## AgCu$_{2}$Pd (P4/mmm)
LDA results
cell volume V: 52.04 Å³
number of formula units Z: 1
volume per atom: 13.01 Å³

## CuW$_{4}$Ta$_{5}$ (P4/mmm)
r2SCAN results
volume of the conventional unit cell (Z = 1): 164.7 Å³

## Pb$_{2}$NiSr (Cmcm)
r2SCAN results
volume of the conventional unit cell: 427.0 Å³
number of atoms in the cell: 16

## Co$_{2}$Lu$_{2}$Cl (P6$_{3}$/mmc)
r2SCAN results
unit-cell volume (10 atoms): 201.0 Å³